Computed values

BaAg2 in #191, (10-11) surface, terminated by Ag over Ba by DFT (r2SCAN) => tensile surface stress averaged over directions 0.2 N/m
BaSrAuGe3 in Fmmm by DFT (r2SCAN) => interband ε2 (3 eV) 11, interband ε2 (5 eV) 7.3
MgGeN2 in #8, antisite Mg on the Ge sublattice (Mg_Ge), 2a (0.75, 0, 0.27) by r2SCAN with HSE06 band edges (remark: further charges may be stable) => transition level above valence band (-1/-2) 1.08 eV, transition level below conduction band (-1/-2) 1.68 eV
InMoO4 in #15 by hybrid DFT (HSE06) => computed band gap 1.85 eV